Computed values

At the DFT (r2SCAN) level, TlHF3 (C2/c) shows a CBM effective mass of 2.10 m₀.